First-principles data

Q: What does DFT-r2SCAN give for yttrium palladium antimonide (YPd₁₄Sb) (P4/mmm, #123)?
A: The E_above_hull is 27 meV per atom, the atomisation energy per atom is 4.32 eV/atom, the D(EF) is 0.99 per eV per atom, the bare linear specific-heat coefficient γb is 37.1 mJ/(mol K²), the density ρ is 11.2 g/cm^3 and the formation enthalpy with spin-orbit coupling is -0.315 eV/atom.

Q: What does PBEsol+DMFT give for ZrCrSi4C6 (Pmm2) (-1% uniaxial strain along [001])?
A: The electronic heat capacity coefficient is 13.57 mJ/(mol K²).

Q: What does DFT-r2SCAN give for Na₂Ca₃Si₃O₁₀ (C2/c, #15)?
A: The isochoric molar heat capacity at 50 K is 38 J/(mol K), the isochoric molar heat capacity at 100 K is 130 J/(mol K), the isochoric molar heat capacity at 200 K is 252 J/(mol K), the isochoric molar heat capacity at 298 K is 319 J/(mol K), the isochoric molar heat capacity at 600 K is 401 J/(mol K) and the isochoric molar heat capacity at 1000 K is 430 J/(mol K).

Task: estimate the DFT-r2SCAN result for amorphous Mo36N47Si17 (remark: a learned potential made the glass).
Answer: total DOS at the Fermi level 0.29 per eV per atom and γ_bare 0.83 ×10⁻⁴ k_B/K per atom

Task: estimate the DFT-r2SCAN result for molybdenum manganese silicide (Mo₅Mn₅Si₆) (Amm2, #38).
Answer: E_above_hull 3 meV per atom, atomisation energy per atom 4.91 eV/atom, D(EF) 0.52 per eV per atom, bare linear specific-heat coefficient γb 19.7 mJ/(mol K²) and density ρ 7.27 g/cm^3

Task: estimate the DFT-r2SCAN result for intermetallic La₆MgCo₃ (Cmc2₁, #36).
Answer: E_above_hull 120 meV per atom, atomisation energy per atom 3.90 eV/atom, D(EF) 0.78 per eV per atom, bare linear specific-heat coefficient γb 18.3 mJ/(mol K²) and density ρ 6.26 g/cm^3

Task: estimate the r2SCAN+rVV10 result for OsOI2Cl (C2/m).
Answer: atomisation energy per atom 3.59 eV/atom, D(EF) 0.63 per eV per atom, bare linear specific-heat coefficient γb 7.45 mJ/(mol K²), density ρ 6.49 g/cm^3 and formation enthalpy with spin-orbit coupling -0.478 eV/atom

Task: estimate the r2SCAN+rVV10 result for K2EuP2S7 (C2).
Answer: E_above_hull 13 meV per atom, atomisation energy per atom 3.85 eV/atom, D(EF) 0.34 per eV per atom, bare linear specific-heat coefficient γb 9.6 mJ/(mol K²) and density ρ 2.74 g/cm^3